DFT results

At the r2SCAN level, ZnBaTe2O7 [Ama2, No. 40] shows a Ba a-axis RMS displacement at 298 K of 0.092 Å, a √⟨u_b²⟩ of Ba at 298 K of 0.093 Å, a Ba c-axis RMS displacement at 298 K of 0.084 Å, a Zn a-axis RMS displacement at 298 K of 0.075 Å, a √⟨u_b²⟩ of Zn at 298 K of 0.088 Å and a Zn c-axis RMS displacement at 298 K of 0.078 Å.

According to r2SCAN, Ba6Sc2W3O18 [R-3m] has a Ba c-axis RMS displacement at 298 K of 0.082 Å, a Ba RMS displacement ⊥ c at 298 K of 0.080 Å, a Sc c-axis RMS displacement at 298 K of 0.063 Å, a Sc RMS displacement ⊥ c at 298 K of 0.063 Å, a W c-axis RMS displacement at 298 K of 0.056 Å and a W RMS displacement ⊥ c at 298 K of 0.057 Å.

According to r2SCAN, MnCsO4 [Pnma, No. 62] has an O a-axis RMS displacement at 298 K of 0.221 Å, a √⟨u_b²⟩ of O at 298 K of 0.210 Å and an O c-axis RMS displacement at 298 K of 0.213 Å.

At the r²SCAN+rVV10 level, LaMg3Sb3 [R-3] shows a La c-axis RMS displacement at 298 K of 0.096 Å, a La RMS displacement ⊥ c at 298 K of 0.097 Å, a Mg c-axis RMS displacement at 298 K of 0.117 Å, a Mg RMS displacement ⊥ c at 298 K of 0.113 Å, a Sb c-axis RMS displacement at 298 K of 0.104 Å and a Sb RMS displacement ⊥ c at 298 K of 0.100 Å.